{"compound": "hexagonal rubidium thorium fluoride Rb₂ThF₆", "space_group": "P6̄2m", "system": "ion: F, by: vacancy", "method": "the learned potential PET-MAD (on structures that it relaxed and DFT didn't)", "vacancy-mediated F migration barrier (MLIP) [eV]": 0.21, "F vacancy migration barrier for 3D diffusion (machine-learning potential) [eV]": 0.93}